[r2SCAN+rVV10] Rb3CaSn2Br9 in P-3m1, 119Sn Mössbauer spectrum: isomer shift (IS) at the Sn site relative to CaSnO₃ or SnO₂ = 4.16 mm/s, nuclear quadrupole splitting of Sn = 0.00 mm/s, V_zz(Sn) = -0.049 ×10²¹ V/m², η_Q(Sn) = 0.00
[r²SCAN] tetragonal TaNi₉Sn₂ in P4/mmm, 119Sn Mössbauer effect: isomer shift (IS) at the Sn site relative to CaSnO₃ or SnO₂ = 1.37 mm/s, nuclear quadrupole splitting of Sn = -0.11 mm/s, V_zz(Sn) = 1.27 ×10²¹ V/m², η_Q(Sn) = 0.00
[r²SCAN] K2USnO6 in Fm-3m, 119Sn Mössbauer spectrum: isomer shift (IS) at the Sn site relative to CaSnO₃ or SnO₂ = 0.12 mm/s, nuclear quadrupole splitting of Sn = 0.00 mm/s
[r2SCAN+rVV10] SnH2I2 in C2/m, 119Sn Mössbauer spectrum: isomer shift (IS) at the Sn site relative to CaSnO₃ or SnO₂ = 3.56 mm/s, nuclear quadrupole splitting of Sn = 0.84 mm/s, V_zz(Sn) = -9.82 ×10²¹ V/m², η_Q(Sn) = 0.48
[r²SCAN] Rh2InSn in I4/mmm, 119Sn Mössbauer spectrum: isomer shift (IS) at the Sn site relative to CaSnO₃ or SnO₂ = 1.45 mm/s, nuclear quadrupole splitting of Sn = 0.43 mm/s, V_zz(Sn) = -5.17 ×10²¹ V/m², η_Q(Sn) = 0.00
[r2SCAN+rVV10] monoclinic ordered CdSnSb₁.₅As₀.₅ in C2, 119Sn Mössbauer effect: isomer shift (IS) at the Sn site relative to CaSnO₃ or SnO₂ = 1.94 mm/s, nuclear quadrupole splitting of Sn = 0.15 mm/s, V_zz(Sn) = -1.62 ×10²¹ V/m², η_Q(Sn) = 0.82
[r2SCAN+rVV10] monoclinic Rb₂SnI₅ in Cm, 119Sn Mössbauer effect: isomer shift (IS) at the Sn site relative to CaSnO₃ or SnO₂ = 2.99 mm/s, nuclear quadrupole splitting of Sn = 0.41 mm/s, V_zz(Sn) = -4.82 ×10²¹ V/m², η_Q(Sn) = 0.38
[r²SCAN] orthorhombic Y₄Al₃Sn in Pmm2, 119Sn Mössbauer effect: isomer shift (IS) at the Sn site relative to CaSnO₃ or SnO₂ = 1.75 mm/s, nuclear quadrupole splitting of Sn = 0.54 mm/s, V_zz(Sn) = -6.50 ×10²¹ V/m², η_Q(Sn) = 0.00